formula; space group; functional; plasma frequency [eV]; rms Fermi velocity [×10⁵ m/s]; resistivity times mean free path [×10⁻¹⁶ Ω m²]; lowest plasma frequency [eV]; highest plasma frequency [eV]; resistivity times mean free path along best axis [×10⁻¹⁶ Ω m²]
orthorhombic MgZr3C; Cmcm, No. 63; DFT (r2SCAN); 2.86; 2.83; 18.1; 1.93; 3.97; 10.4